Calculated properties

r2SCAN predicts that In2Au4Sb [No. 166] (remark: doubtful: it relaxed to a cell whose proportions differ from the given one's by over 8%) has a volume of the unit cell (hexagonal axes, Z = 3) of 467.1 Å³.
LDA predicts that GaCu6Ge [No. 187] has a volume of the unit cell of 94.01 Å³, a number of formula units Z of 1 and a volume per atom of 11.75 Å³.
r2SCAN predicts that LiNbO3-type InFeO3 [No. 161] has a volume of the conventional unit cell (hexagonal axes, 30 atoms) of 338.7 Å³.
PBE+U predicts that Cs2Rb4Mn2O5 [C2/m] has a unit cell volume of 672.4 Å³, a number of formula units Z of 2 and a volume per atom of 25.86 Å³.